compound; functional; valence band step from Ca2GeO4 to SrN2O6 [eV]; conduction band step from Ca2GeO4 to SrN2O6 [eV]
SrN2O6(100) (Pa-3)/Ca2GeO4(010) (Pnma) interface; r2SCAN+rVV10 with HSE06 band edges; -1.62; -1.29